| Compound | Symmetry | Method | Calculated energy band gap [eV] |
|---|---|---|---|
| clinopyroxene CaFeSi2O6 | - | DFT-LDA | 0.09 |
| CdAlSbS | R3m | GW (G0W0 from r2SCAN) | 1.31 |
| Ga2NpF6 | P-3m1 | HSE | 1.84 |
| Hf2ZrN4 | Pnma | DD-r2SCANH with spin-orbit coupling | 2.09 |
| NaPdAuO4 | Imma | HSE | 1.35 |
| Hf2N2Se | P63/mmc | vdW-DF3-opt1 | 0.63 |
| C28H32CdO9 | C2 | HSE | 3.74 |
| Ba5V3O13 | P63/m | HSE | 3.34 |
| C18H14BrN | P1 | HSE | 3.92 |
| KS2O3 | Cc | HSE | 5.12 |
| Rb4P2S6 | P21/c | HSE | 4.05 |
| La2Bi4O9 | C2 | r²SCAN | 1.98 |
| K3Gd3P4S16 | C2/c | HSE | 3.40 |
| ZnFe2GeN4 | Pc | r²SCAN | 0.45 |
| BiRh(SeO3)3 | P212121 | HSE | 3.35 |
| TlSr2Nb3O10 | P4/mmm | DD-r2SCANH with spin-orbit coupling | 3.57 |